Calculated properties

We ran r2SCAN with spin–orbit coupling on p-type carriers in kesterite SnZnCu2Se4 (remark: The undoped crystal's own electrons and holes change the coefficient by 10 μV/K or more up to 10¹⁹ per cm³ at 300 K, up to 10²⁰ at 600 K and up to 10²⁰ at 900 K, and the second set's often at heavier doping and lower temperature too. Those values, of which some even have their sign reversed, hang on the gap, and on giving electrons and holes the same relaxation time. r2SCAN usually makes a gap too narrow. HSE06 gives these bands a gap of 0.75 eV) and found that its highest power factor over relaxation time (300 K) is 14 ×10¹⁰ W/(m K² s), its highest power factor over relaxation time (600 K) is 42 ×10¹⁰ W/(m K² s) and its highest power factor over relaxation time (900 K) is 68 ×10¹⁰ W/(m K² s).
When CaNi5B2 in Immm is calculated with DFT-r2SCAN, the shear modulus is 81 GPa and the Young's modulus is 208 GPa.
We ran DFT-r2SCAN on tetragonal ReRb3H8 in I-42m, No. 121 and found that its volume is 15 Å³/atom.
We ran PBEsol+SOC on cubic AuSbAs in P2_13, No. 198 (external pressure of 2 GPa) and found that its volume is 22 Å³/atom.
We ran DFT-r2SCAN on orthorhombic CuBaP2 in Cmcm, No. 63 and found that its interband ε2 (3 eV) is 9.0 and its interband ε2 (5 eV) is 8.5.
When tetragonal Ni2LaP2 in I4/mmm, No. 139 is calculated with DFT-r2SCAN, the permittivity at 633 nm (ε1) is 0.34 and the permittivity at 633 nm (ε2) is 9.0.
When orthorhombic Al2Fe2Re3Cr in Fmmm, No. 69 is calculated with DFT-PBEsol, the volume is 13 Å³/atom.
We ran r2SCAN with HSE06 band edges on Sr vacancy in Sr3SbBO3 in P63/mmc (site 2b at 0 0 0.25, in the growth that favours it most) (remark: further charges may be stable) and found that its formation energy with Fermi level in mid gap is 0.93 eV.
We ran DFT-PBEsol on a neutral C monovacancy (site 1 of 2) in hexagonal NbC in P6_3/mmc, No. 194 (supercell size: 48 atoms) and found that its density of states within about 0.4 eV of the Fermi level is 0.400 states/eV per atom.
When CsLaCuCl5 in C2/c is calculated with r2SCAN+rVV10 shifted to the HSE06 gap, the refractive index at 589 nm (at 27° from c) is 1.72, the refractive index at 589 nm (at 48° from a) is 1.78 and the refractive index at 589 nm (along b) is 1.79.
We ran DFT-r2SCAN on La2TlGe2 in P4/mbm and found that its mean Bader basin volume (La) is 24.2 Å³, its mean Bader basin volume (Tl) is 32.8 Å³ and its mean Bader basin volume (Ge) is 27.3 Å³.
When monoclinic PdY5Se4 in C2/m, No. 12 is calculated with DFT-r2SCAN, the absorption of a small sphere in water (400 to 700 nm) is 29 μm²/μm³ and the absorption of a small sphere in water (700 to 1350 nm) is 10 μm²/μm³.
When the (210) surface of CaS in F-43m is calculated with DFT-r2SCAN, the surface energy is 0.7 J/m2.
When monoclinic NpAgNa2Se4 in P2/m, No. 10 is calculated with DFT-r2SCAN, the states at the Fermi level per eV per atom of its element (Ag 4d) is 0.39, the states at the Fermi level per eV per atom of its element (Np 6d) is 0.066, the states at the Fermi level per eV per atom of its element (Np 5f) is 0.36 and the states at the Fermi level per eV per atom of its element (Se 4p) is 0.48.
When orthorhombic Mo2BaF8 in Immm, No. 71 is calculated with r2SCAN+U, the gap slope with pressure is 20.2 meV/GPa, the calculated gap slope with log volume is -1.01 eV, the calculated least direct gap slope with log volume is -1.01 eV, the log moment slope with log volume is 0.04 and the hydrostatic bulk modulus is 50.0 GPa.
When orthorhombic Sn4In in Immm, No. 71 is calculated with DFT-r2SCAN, the colour CIELAB (L*) is 94, the colour CIELAB (a*) is -1, the colour CIELAB (b*) is -1 and the colour CIELAB (C*) is 1.